Simulation summary

Pb3ZrTi2O9 (Pmm2), N on O's site, site 1c at 0.5 0 0.65
functional: DD-RSH-CAM
transition level above valence band (+3/+2): 0.40 eV
transition level below conduction band (+3/+2): 3.55 eV

MgTi2O2(PO4)2 (P21/c), oxygen-site fluorine, 4e Wyckoff site, (x, y, z) = (0.23, 0.16, 1.0)
functional: r2SCAN with HSE06 band edges
remark: further charges may be stable; Its formation energy is below zero at every Fermi level, so either the crystal takes up this defect in bulk, or a competing phase that would limit it isn't listed
transition level above valence band (+1/0): 3.50 eV
transition level below conduction band (+1/0): 1.57 eV

alpha-Mg2V2O7, oxygen vacancy, 4e Wyckoff site, (x, y, z) = (0.25, 0.14, 0.68)
functional: r2SCAN with HSE06 band edges
remark: further charges may be stable
transition level above valence band (+2/+1): 2.49 eV
transition level below conduction band (+2/+1): 2.30 eV
transition level above valence band (+1/0): 3.58 eV
transition level below conduction band (+1/0): 1.20 eV

Na2LuMoO4(PO4) (Ibca), interstitial H
functional: r2SCAN with HSE06 band edges
remark: further charges may be stable
transition level above valence band (+1/-1): 4.49 eV
transition level below conduction band (+1/-1): 1.22 eV

4H-SiC (P63mc), Ta on Si's site, site 2a at 0 0 0
functional: r2SCAN with HSE06 band edges
remark: further charges may be stable
transition level above valence band (+1/0): 2.35 eV
transition level below conduction band (+1/0): 0.80 eV

Ca3SbBO3 (P63/mmc), oxygen-site nitrogen
functional: DD-RSH-CAM
remark: further charges may be stable
transition level above valence band (0/-1): 0.70 eV
transition level below conduction band (0/-1): 2.75 eV

BaAg2S2 (P-3m1), silver-site gadolinium
functional: HSE06
remark: further charges may be stable; 4f levels left out
transition level above valence band (+2/+1): 1.91 eV
transition level below conduction band (+2/+1): 0.05 eV
transition level above valence band (+1/0): 1.95 eV
transition level below conduction band (+1/0): 0.01 eV

YScSe3 (C2/m), selenium-site fluorine, Wyckoff site 4i, x = 0.25, y = 0, z = 0.74
functional: r2SCAN+rVV10 with HSE06 band edges
transition level above valence band (+1/0): 1.43 eV
transition level below conduction band (+1/0): 0.01 eV

La3ZnAlS7 (P63), aluminum-site silicon
functional: DD-RSH-CAM
remark: further charges may be stable
transition level above valence band (+1/-1): 3.08 eV
transition level below conduction band (+1/-1): 0.61 eV

wurtzite InSb, antimony-site oxygen
functional: r2SCAN+rVV10 with HSE06 band edges
remark: further charges may be stable
transition level above valence band (0/-1): 0.27 eV
transition level below conduction band (0/-1): 0.10 eV

Sc4SeS5 (C2/m), scandium-site zirconium, Wyckoff site 4i, x = 0.18, y = 0, z = 0.12
functional: r2SCAN with HSE06 band edges
remark: Its formation energy is below zero at every Fermi level, so either the crystal takes up this defect in bulk, or a competing phase that would limit it isn't listed
transition level above valence band (+1/0): 0.97 eV
transition level below conduction band (+1/0): 0.02 eV

PtO2N2 (R-3m), oxygen-site chlorine
functional: DD-RSH-CAM
transition level above valence band (+1/0): 2.42 eV
transition level below conduction band (+1/0): 2.34 eV

tetragonal SrTiO3, titanium-site iron
functional: r2SCAN
remark: sensitive to the host's soft mode; the perfect host can distort, which the reference lacks
transition level above valence band (+1/-1): 0.86 eV
transition level above valence band (-1/-2): 2.36 eV

quartz (SiO2) (P3221), carbon-carbon pair (C_Si–C_Si)
functional: r2SCAN
remark: C_Si–C_Si(0) may not be converged
transition level above valence band (+1/0): 1.81 eV

3R-GaSe, gallium vacancy, Wyck. 3a, frac. coords. 0 0 0.1
functional: HSE06
remark: further charges may be stable
transition level above valence band (0/-1): 0.06 eV
transition level below conduction band (0/-1): 1.77 eV
transition level above valence band (-1/-2): 1.59 eV
transition level below conduction band (-1/-2): 0.24 eV
transition level above valence band (-2/-3): 1.60 eV
transition level below conduction band (-2/-3): 0.23 eV

Hg2BeTe3 (Cmc21), tellurium vacancy, Wyckoff 8b, (x, y, z) = (0.15, 0.19, 0.39)
functional: HSE06
transition level above valence band (+2/0): 0.39 eV
transition level below conduction band (+2/0): 0.83 eV
transition level above valence band (0/-2): 1.05 eV
transition level below conduction band (0/-2): 0.17 eV